DFT results

MgHf4Ru5 [P4/mmm] was studied in DFT-r2SCAN, where its energy above the ground-state hull equals 27 meV/atom, its cohesive energy (E$_{coh}$) equals 6.56 eV atom⁻¹, its density of states at the Fermi energy equals 0.36 per eV per atom, its bare Sommerfeld coefficient equals 8.6 mJ/(mol K²), its mass per unit volume equals 12.5 g/cm³ and its SOC-corrected formation energy equals -0.704 eV atom⁻¹.
scandium(III) sulfide (Sc2S3) [C2/m, #12] was studied in DFT-r2SCAN, where its phonon entropy S$_{ph}$(50 K) equals 6.5 J/(mol K), its phonon entropy S$_{ph}$(100 K) equals 31.0 J/(mol K), its phonon entropy S$_{ph}$(200 K) equals 86.0 J/(mol K), its phonon entropy S$_{ph}$(298 K) equals 128.0 J/(mol K), its phonon entropy S$_{ph}$(600 K) equals 210.5 J/(mol K) and its phonon entropy S$_{ph}$(1000 K) equals 273.0 J/(mol K). In experiments on Sc2S3 (Fddd), the standard entropy is 29.5 cal/(mol K) (298 K).